Simulation summary

When CuIr in P4/mmm is calculated with vdW-DF-cx, the lowest zone-centre optic mode frequency (negative when imaginary) is 164.8 cm⁻¹. We ran phonons alone in r2SCAN, at 300 K on Li2PdPtH2 in Cmmm and found that its electronic mean free path ℓ at T = 300 K calculated with r²SCAN is 25.3 nm.